V6FePd (space group No. 200) / r2SCAN / magnetic moment per formula unit 0.00 μB
Tm4Pd3Ge (space group No. 25) / r2SCAN (remark: 4f moments left out) / magnetic moment per formula unit 0.00 μB